Computed values

PET-MAD-S 1.6 (machine-learned potential) run on PbCdS₂ (space group Pmn2₁, #31) finished: unit cell volume (8 atoms) = 197.1 Å³
PBEsol+D4 run on hexagonal Na3Sb (space group P63/mmc) finished: volume of the conventional unit cell (8 atoms) = 227.6 Å³
GGA-PBEsol run on Rb2NaCdF6 (space group Fm-3m) finished: cell volume V (Z = 4) = 662.2 Å³
MACE-MPA-0 (machine-learned potential) run on periclase (MgO) finished: conventional cell volume (8 atoms) = 77.12 Å³
r²SCAN run on double perovskite Ba₂MgMoO₆ finished: cell volume V (40 atoms) = 530.5 Å³
r²SCAN run on K₄P₃H₇ (space group R3, #146) finished: cell volume (hexagonal axes) = 942.1 Å³, number of atoms in the cell = 42
r²SCAN run on La₃Ni₂Si₂N₃ (space group I4/mmm, #139) finished: unit-cell volume = 318.8 Å³, number of formula units Z = 2
PET-OMat-S (machine-learned potential) run on VNi (space group Pm-3m, #221) finished: cell volume (Z = 1) = 24.66 Å³, volume per atom = 12.33 Å³
revPBE run on ordered Hf₀.₅Ti₀.₅O₂ (space group I-4m2, #119) finished: unit-cell volume (12 atoms) = 159.1 Å³, volume per atom = 13.26 Å³
CHGNet 0.3.0 (machine-learned potential) run on Co₃TeO₆ (space group R3, #146) (remark: not the ground state) finished: cell volume V (hexagonal axes, Z = 3) = 334.0 Å³, volume per atom = 11.13 Å³
r2SCAN+rVV10 run on Ti₂Sn₃O₁₀ (space group Cmm2, #35) finished: unit-cell volume (Z = 4) = 681.0 Å³, volume per atom = 11.35 Å³
PET-OMat-S (machine-learned potential) run on Mn₃HgSe₂Te₂ (space group P3m1, #156) (remark: not the ground state) finished: unit cell volume (Z = 1) = 239.7 Å³, volume per atom = 29.97 Å³
r²SCAN run on Ti3O (space group Cmmm) finished: conventional cell volume (8 atoms) = 106.8 Å³, volume per atom = 13.35 Å³
MS-PBEl run on CaNi₂Si₂N (space group I4/mmm, #139) finished: conventional cell volume (12 atoms) = 165.8 Å³, volume per atom = 13.81 Å³
r²SCAN run on OsWRe₂O₁₂ (space group R-3m, #166) finished: unit cell volume (hexagonal axes, Z = 3) = 635.5 Å³
r²SCAN run on Sc₄Rh₂PtZn (space group R-3m, #166) finished: unit-cell volume (hexagonal axes, 24 atoms) = 414.5 Å³, volume per atom = 17.27 Å³